We ran r2SCAN + SOC on electrons in LaB2O4Cl (P-1) (remark: The electrons are so heavy that they may hop rather than move in bands, which the calculation assumes) and found that its highest power factor normalised by the relaxation time at 300 K is 1.6 ×10¹⁰ W/(m K² s), its highest power factor normalised by the relaxation time at 600 K is 1.3 ×10¹⁰ W/(m K² s) and its highest power factor normalised by the relaxation time at 900 K is 1.1 ×10¹⁰ W/(m K² s).

We ran r2SCAN with HSE06 band edges on a vacancy on the S sublattice (V_S) in Cu2HgSnSeS3 (No. 8) (site 2a at 0.89 0 0.77, in the growth that favours it most) and found that its formation energy with the Fermi level at midgap is 0.60 eV.

We ran r2SCAN + SOC on Re3Fe2 (P4132) and found that its orbital moment per Fe atom (M ∥ a) is 0.147 μ_B.

When Cs$_{3}$Zr$_{2}$P$_{5}$S$_{18}$ (Cc) is calculated with r2SCAN+rVV10 shifted to the HSE06 gap, the long-wavelength refractive index is 2.19, the high-frequency dielectric constant is 4.78, the n(589 nm) is 2.30, the long-wavelength Δn is 0.114, the birefringence at 589 nm is 0.151 and the Abbe's number is 12.

When magnesium orthostannate (Pbam) (T/K = 300) is calculated with r2SCAN meta-GGA, the cubic-to-harmonic force ratio in percent at classical thermal displacements is 15, the percentage contribution of four-phonon processes to the scattering of heat-carrying phonons is 7 and the coherence contribution to lattice thermal conductivity in percent is 4.

We ran r2SCAN meta-GGA on Ni3Au4 (I4/mmm) and found that its total DOS at the Fermi energy calculated with SOC is 0.69 per eV per atom.

When Si on Ge's site next to a vacancy of O in alpha-quartz GeO2 (P3121) is calculated with HSE06 hybrid DFT, the metastable E(0/+) - E$_{VBM}$ is 2.70 eV and the metastable E$_{CBM}$ - E(0/+) is 2.77 eV.

We ran r2SCAN+rVV10 on LiPb$_{2}$BiO$_{4}$ (Pmmn) and found that its E$_{exfol}$ is 16.5 meV/Å², its per-atom exfoliation energy is 64 meV atom⁻¹, its exfoliation energy relative to a lower-energy bulk stacking is 21.1 meV/Å² and its vacuum level shift ΔE$_{vac}$ across the layer is 0.53 eV.